When rhombohedral Ni2RuAl4 (R3m) is calculated with MACE-MPA-0 (machine-learned potential), the conventional cell volume (hexagonal axes) is 289.4 Å³ and the number of atoms in the cell is 21. We ran r²SCAN on rhombohedral RbOsF6 (R-3m) and found that its unit-cell volume (hexagonal axes, 24 atoms) is 390.7 Å³.